Simulation summary

Sc-Rh-Ga-Al compound ScRhGaAl4 (P4/mmm) | r²SCAN (remark: metallic, and in good metals electrons carry most of the heat) | electronic thermal conductivity by Wiedemann Franz at 300 K 55 W/(m K) | bulk over shear modulus 1.55 | longitudinal sound speed 6.62 km/s | transverse sound speed 3.90 km/s | mean sound speed 4.32 km/s | Debye temperature 503 K | minimum lattice thermal conductivity 1.2 W/(m K)
copper scandium telluride (Cu4ScTe4) (I-42m) | r²SCAN | states at Fermi level with spin-orbit coupling 0.46 per eV per atom
indium vanadium selenide (InV6Se8) (P-1) | r²SCAN | electrons per atom (filled shells, In 5s) 1.8 | band centre from the valence band top (filled shells, In 5s) -4.10 eV | electrons per atom (filled shells, In 5p) 1.0 | electrons per atom (filled shells, V 3d) 3.8 | band centre from the valence band top (filled shells, V 3d) -1.70 eV | electrons per atom (filled shells, Se 4p) 4.7
Pt-Au-Zn compound PtAu7Zn4 (P-1) | r²SCAN | states at the Fermi level 0.30 per eV per atom